Crystal  Space group  System  Theory  Remark  Result
Sc₂WN₄  Pnma  -  r2SCAN+rVV10  -  D_calc 6.04 g/cm^3; decomposition energy ΔEd (compound minus competing phases) 16 meV per atom; energy of cohesion 6.64 eV per atom
Ti8Si2C3N3  P-3m1  -  DFT-r2SCAN  -  Drude plasma frequency 3.15 eV; Fermi velocity vF (rms) 3.66 ×10⁵ m/s; ρ·λ 20.7 ×10⁻¹⁶ Ω m²; smallest principal plasma frequency 1.85 eV; max. plasma freq. 3.63 eV; resistivity–mean free path product along the best axis 16.0 ×10⁻¹⁶ Ω m²
amorphous Hf53Mg47 oxide  -  -  r2SCAN+rVV10  a learned potential made the glass; this method failed its lab check; its conductivities tend to be low  Allen–Feldman thermal conductivity κAF at 300 K 0.883 W/mK; thermal diffusivity α at 300 K 0.334 mm²/s
LiLaTl₂  Fm3̄m  -  DFT-r2SCAN  -  optical dielectric constant (real part, 633 nm) -8.5; imaginary relative permittivity (2nk) at 633 nm 15
Sc2Pd2In  Immm  -  DFT-r2SCAN  -  free-carrier plasma energy without interband screening 4.04 eV; lowest principal unscreened plasma frequency 2.23 eV; energy of the lowest-lying plasmon 11.71 eV; negative of the ratio of the real to the imaginary part of the permittivity at 633 nm 0.12; fraction of incident sunlight absorbed by an opaque specimen 46 %; visible light transmission (VLT) through a 10 nm film 34 %
NiAuIn₂  P3̄m1  -  DFT-r2SCAN  -  width of the photon-energy range with hyperbolic dispersion 0.00 eV; average interband contribution to Im(ε) in the 800–2500 nm range 28
La2Fe2S5  Cmc21  -  DFT-HSE06  -  calculated energy gap 1.85 eV
ZnNi4O8  R-3m  (01-12) surface, ending in 2 O over ZnNi2 and, on the other side, ending in O over Ni2O2  DFT-r2SCAN  -  surface energy γ̄ (mean of top and bottom surfaces) 1.05 J/m²; average isotropic surface stress (positive = tensile) 2.1 N/m
CsCe2CuS4  Cmcm  -  r2SCAN+rVV10  -  DOS-weighted average of E − E_VBM over occupied Cu 3d states -2.51 eV; S 3p orbital occupancy per atom 4.8; DOS-weighted average of E − E_VBM over occupied S 3p states -3.48 eV
Ca₄Al₆WO₁₆  I4̄3m  -  DFT-r2SCAN  -  me* 0.58 m0
interface between V₂B₃ and zinc oxide (0001)  -  -  DFT-r2SCAN  -  interfacial energy 1.86 J/m²
MoWN₄  P6̄m2  -  DFT-HSE06  -  calculated Eg (direct) 1.294 eV; hole eff. mass (directional harmonic avg.) 0.368 m0
UOSe  P4/nmm  -  DFT-r2SCAN  -  formation energy per atom -2.69 eV per atom
Sc₂Ni₄GaSi₃  P4̄m2  -  DFT-r2SCAN  -  zz component of the Sc electric-field-gradient tensor in its principal axis system 1.91 ×10²¹ V/m²; scandium electric field gradient (EFG) asymmetry parameter 0.24; absolute value of the nuclear quadrupole coupling constant of scandium 10.2 MHz; highest ν_NQR(Sc) 2.16 MHz; zz component of the Ga electric-field-gradient tensor in its principal axis system -3.78 ×10²¹ V/m²; gallium electric field gradient (EFG) asymmetry parameter 0.00
Ag3RhCl6  P21/c  -  DFT-HSE06  -  calculated energy gap 2.52 eV
Hf5ZrC6  C2/m  -  DFT-r2SCAN  -  Fermi-level density of states g(EF) in the presence of SOC 0.13 per eV per atom; spin-orbit-corrected cohesive energy E_coh 7.85 eV per atom
K₂HgF₆  P3̄m1  -  DFT-r2SCAN  -  net magnetization 0.00 μ_B/atom
Hf2FeAu  P4/mmm  -  DFT-r2SCAN  -  Im ε_inter at ħω = 3 eV 13; Im ε_inter at ħω = 5 eV 11
Pb₂W₂S₃Se₅  P3m1  -  r2SCAN+rVV10  -  average volume per atom 23.0 Å³/atom
TlNb2PS10  Pc  -  r2SCAN+rVV10 and r2SCAN  -  44 component of the elastic stiffness tensor in Voigt notation 16.8 GPa; 55 component of the elastic stiffness tensor in Voigt notation 16.7 GPa; 66 component of the elastic stiffness tensor in Voigt notation 8.8 GPa; 15 component of the elastic stiffness tensor in Voigt notation 1.1 GPa; 25 component of the elastic stiffness tensor in Voigt notation 2.0 GPa; 35 component of the elastic stiffness tensor in Voigt notation -16.6 GPa
YScPdGa  Amm2  -  DFT-r2SCAN  -  Ga 4s orbital occupancy per atom 1.2; Ga 4s-band center vs. EF (occupied states) -6.37 eV; Ga 4p orbital occupancy per atom 2.6; Ga 4p-band center vs. EF (occupied states) -1.99 eV
BiPd on amorphous HfO2  -  -  r2SCAN with HSE06 band edges  a learned potential made the glass; doubtful  p-type SBH 3.454 eV
Li₉Al₁₃Cr₆O₃₀  P2/m  -  r2SCAN+U  -  average volume per atom 9.0 Å³/atom
Pb2GeI6  R-3m  -  r2SCAN+rVV10  has imaginary modes; without LO-TO splitting  highest-frequency Γ mode without LO–TO splitting 164 cm^-1